Computed values

Ni6SiB [P4/mmm] was studied in DFT-r2SCAN, where its volume of the unit cell (Z = 1) equals 78.56 Å³.
Within DFT-PBEsol, Sr2CoMoO6 [Fm-3m] is found to have a volume of the unit cell (40 atoms) of 479.5 Å³.
Within DFT-r2SCAN, Pd2GaSn3 [I-42d] is found to have a volume of the unit cell of 512.9 Å³ and a number of formula units Z of 4.
ScPd6Sb [P4/mmm] was studied in r²SCAN+SOC, where its volume of the unit cell (Z = 1) equals 127.3 Å³.
PtRhCuAl3 [Pmm2] was studied in DFT-HSE06, where its volume of the unit cell equals 97.14 Å³ and its number of formula units Z equals 1.
Within DFT-r2SCAN, CaAsO3 [P-1] is found to have a volume of the unit cell of 289.4 Å³ and a number of atoms in the cell of 20.
Within DFT-r2SCAN, MnScO4 [I41/a] is found to have a volume of the unit cell (Z = 4) of 246.2 Å³.
Within PET-MAD-S 1.6 (machine-learned potential), InGaNAs [R3m] is found to have a volume of the unit cell (hexagonal axes, Z = 3) of 228.2 Å³ and a volume per atom of 19.02 Å³.
Within DFT-PBEsol, AlN [Fm-3m] is found to have a volume of the unit cell (8 atoms) of 66.20 Å³ and a volume per atom of 8.274 Å³.
In3As2 [R-3m] was studied in GFN1-xTB (tight binding), where its volume of the unit cell (hexagonal axes, Z = 3) equals 313.1 Å³.
Zn2GaAl2 [P2/m] was studied in DFT-PBEsol (remark: doubtful: it relaxed to a cell whose proportions differ from the given one's by over 8%), where its volume of the unit cell (5 atoms) equals 82.16 Å³.
Within rSCAN, LiF [Fm-3m] is found to have a volume of the unit cell (Z = 4) of 64.72 Å³.